{"compound": "Cs2PSe5", "space_group": "P-1", "method": "r2SCAN+rVV10", "bulk elastic modulus [GPa]": 14}
{"compound": "Te4O9", "space_group": "#148", "system": "CB electrons", "method": "HSE06 with spin–orbit coupling", "peak τ-scaled power factor σS²/τ at 300 K [×10¹⁰ W/(m K² s)]": 4.6, "peak τ-scaled power factor σS²/τ at 600 K [×10¹⁰ W/(m K² s)]": 12, "peak τ-scaled power factor σS²/τ at 900 K [×10¹⁰ W/(m K² s)]": 18}
{"compound": "PdPt8Al2", "space_group": "#12", "method": "DFT (r2SCAN)", "plasma frequency [eV]": 3.62, "rms band velocity at the Fermi level [×10⁵ m/s]": 3.36, "λ × ρ_0 [×10⁻¹⁶ Ω m²]": 14.6, "lowest plasma frequency ω_p [eV]": 3.20, "largest principal plasma frequency [eV]": 3.82, "figure of merit ρλ along the optimal transport axis [×10⁻¹⁶ Ω m²]": 12.4}
{"compound": "RbBO2", "space_group": "#167", "system": "at 300 K", "method": "DFT (r2SCAN)", "heat capacity at constant volume (C_v) [MJ/(m³ K)]": 1.70, "percentage ratio of third-order to harmonic forces under classical thermal sampling": 15}
{"compound": "Bi2Nb3Se6", "space_group": "P63/mcm", "method": "r2SCAN+rVV10", "minimum niobium–selenium bond distance d_min [angstrom]": 2.59, "minimum bismuth–selenium bond distance d_min [angstrom]": 2.91}
{"compound": "Lu4Sb3Se", "space_group": "Cmmm", "system": "spin-orbit: if heavy", "method": "the Boltzmann equation for a metal (on r2SCAN's electron-phonon coupling, with PBEsol's spin-orbit correction)", "phonon-limited electrical resistivity at 300 K (r2SCAN, including any spin-orbit correction) [μΩ-cm]": 20.88, "lowest principal value of ρ_e-ph at 300 K from r2SCAN with any correction for spin-orbit interaction [μΩ-cm]": 20.42, "ρ_max/ρ_min over directions (r2SCAN, SOC-corrected where applicable)": 1.04, "r2SCAN electron mean free path at 300 K, including any spin-orbit correction [nm]": 13.1, "τ_Drude(300 K) [fs]": 16.2, "r2SCAN resistivity of a square wire of width 8 nm at 300 K, including any spin-orbit correction [μΩ-cm]": 38.3}
{"compound": "Ag(100) contact to IrAs3(100)", "method": "r2SCAN+rVV10 with HSE06 band edges", "remark": "this method failed a lab check: a barrier's change between two metals on one substrate", "n-type Schottky barrier height [eV]": 0.995, "p-type Schottky barrier height [eV]": -0.267}
{"compound": "MgBeSi2P4", "space_group": "#82", "system": "Ge on the P site", "method": "r2SCAN, against HSE06's band edges", "E_C − E_D [eV]": 1.14, "E_A − E_V [eV]": 1.34, "depth of the defect's deepest level from the nearer band edge [eV]": 0.83, "photon energy ħω_max at the maximum of the defect emission band [eV]": 1.07, "classical energy barrier to non-radiative capture at the defect [eV]": 1.05}